DFT results

## Ba2CaGa2As4 (#12)
r²SCAN+rVV10 results
rms displacement at 298 K (Ga, a): 0.101 Å
rms displacement at 298 K (Ga, b): 0.097 Å
rms displacement at 298 K (Ga, c): 0.109 Å
rms displacement at 298 K (As, a): 0.101 Å
rms displacement at 298 K (As, b): 0.096 Å
rms displacement at 298 K (As, c): 0.101 Å

## La3NiAlS7 (#173)
r²SCAN results
rms displacement at 298 K (S, c): 0.097 Å
rms displacement at 298 K (S, perpendicular to c): 0.095 Å

## Li2BeSiO4 (#20)
r²SCAN results
rms displacement at 298 K (Si, a): 0.061 Å
rms displacement at 298 K (Si, b): 0.061 Å
rms displacement at 298 K (Si, c): 0.059 Å
rms displacement at 298 K (O, a): 0.078 Å
rms displacement at 298 K (O, b): 0.078 Å
rms displacement at 298 K (O, c): 0.071 Å

## Y2CuB4O10 (#14)
r²SCAN results
rms displacement at 298 K (Y, a): 0.064 Å
rms displacement at 298 K (Y, b): 0.058 Å
rms displacement at 298 K (Y, c): 0.055 Å
rms displacement at 298 K (Cu, a): 0.059 Å
rms displacement at 298 K (Cu, b): 0.083 Å
rms displacement at 298 K (Cu, c): 0.058 Å

## SrSiTeO6 (#149)
r²SCAN results
rms displacement at 298 K (Sr, c): 0.070 Å
rms displacement at 298 K (Sr, perpendicular to c): 0.088 Å
rms displacement at 298 K (Si, c): 0.075 Å
rms displacement at 298 K (Si, perpendicular to c): 0.059 Å
rms displacement at 298 K (Te, c): 0.068 Å
rms displacement at 298 K (Te, perpendicular to c): 0.053 Å

## SrCa2SnSe4 (P2/m)
r²SCAN+rVV10 results
rms displacement at 298 K (Sn, a): 0.122 Å
rms displacement at 298 K (Sn, b): 0.128 Å
rms displacement at 298 K (Sn, c): 0.136 Å
rms displacement at 298 K (Se, a): 0.100 Å
rms displacement at 298 K (Se, b): 0.099 Å
rms displacement at 298 K (Se, c): 0.102 Å

## GaVO4 (#63)
r²SCAN results
rms displacement at 298 K (Ga, a): 0.070 Å
rms displacement at 298 K (Ga, b): 0.071 Å
rms displacement at 298 K (Ga, c): 0.062 Å
rms displacement at 298 K (V, a): 0.057 Å
rms displacement at 298 K (V, b): 0.061 Å
rms displacement at 298 K (V, c): 0.068 Å

## Cs2HfF6 (#164)
r²SCAN results
rms displacement at 298 K (Cs, c): 0.152 Å
rms displacement at 298 K (Cs, perpendicular to c): 0.140 Å
rms displacement at 298 K (Hf, c): 0.127 Å
rms displacement at 298 K (Hf, perpendicular to c): 0.114 Å
rms displacement at 298 K (F, c): 0.176 Å
rms displacement at 298 K (F, perpendicular to c): 0.168 Å

## CaGeWO6 (#163)
r²SCAN results
rms displacement at 298 K (Ca, c): 0.079 Å
rms displacement at 298 K (Ca, perpendicular to c): 0.100 Å
rms displacement at 298 K (Ge, c): 0.087 Å
rms displacement at 298 K (Ge, perpendicular to c): 0.069 Å
rms displacement at 298 K (W, c): 0.104 Å
rms displacement at 298 K (W, perpendicular to c): 0.066 Å

## CsNa2Cl3·2H2O (#15)
r²SCAN results
rms displacement at 298 K (O, a): 0.150 Å
rms displacement at 298 K (O, b): 0.163 Å
rms displacement at 298 K (O, c): 0.172 Å
rms displacement at 298 K (H, a): 0.202 Å
rms displacement at 298 K (H, b): 0.203 Å
rms displacement at 298 K (H, c): 0.218 Å

## Cu4PtO5 (#10)
r²SCAN results
rms displacement at 298 K (O, a): 0.088 Å
rms displacement at 298 K (O, b): 0.070 Å
rms displacement at 298 K (O, c): 0.087 Å